First-principles data

At the PET-OMat, harmonic (on a structure that the potential relaxed and DFT didn't) level, tantalum monohydride (space group Cccm) (element: H) shows a lowest zone-center optical phonon frequency (MLIP, imaginary shown as negative) of 61 cm⁻¹, a MLIP highest zone-center phonon frequency without the non-analytical correction of 1457 cm⁻¹, a MLIP-predicted frequency of the softest cell-doubling mode (negative for an unstable mode) of 32 cm⁻¹, a wavenumber of the largest imaginary mode from a machine-learned force field (written as negative, 0 if absent) of 0 cm⁻¹, a highest phonon frequency from a machine-learned interatomic potential of 1472 cm⁻¹ and a first moment of the normalised phonon DOS from a machine-learned potential of 729 cm⁻¹.